Calculated properties

* SrPd₂Al₅ in Immm: r²SCAN volume 18.9 Å³ per atom
* TiNbZn2 in P4/mmm: rev-vdW-DF2 (remark: without LO-TO splitting) top optical phonon 280 cm⁻¹
* La₆Cu₂Au in Immm: r²SCAN mean Bader charge (La) 0.80 e, mean Bader charge (Cu) -1.35 e, mean Bader charge (Au) -2.07 e
* Zn₂GeSe₄ in I-42m: r²SCAN computed least direct gap 2.00 eV